First-principles data

[PBEsol+DMFT] CaCuO2 (P4/mmm), +3% biaxial strain in the (100) plane: γel = 3.884 mJ/(mol K²)
[PBEsol+DMFT] Mg2PbTi (No. 123): γel = 11.336 mJ/(mol K²)
[PBEsol+DMFT] InTi (No. 51): γel = 8.064 mJ/(mol K²)
[PBEsol+DMFT] CdCo2Ge2 (No. 12): γel = 11.475 mJ/(mol K²)
[PBEsol+DMFT] AsMoP (No. 36): γel = 1.410 mJ/(mol K²)
[PBEsol+DMFT] CGaNb2 MAX phase (No. 194): γel = 4.536 mJ/(mol K²)
[PBEsol+DMFT] Fe4ZnGa3 (R-3m), -1.6% uniaxial strain along [1-100]: γel = 76.080 mJ/(mol K²)
[PBEsol+DMFT] V5Se4 (I4/m): γel = 24.678 mJ/(mol K²)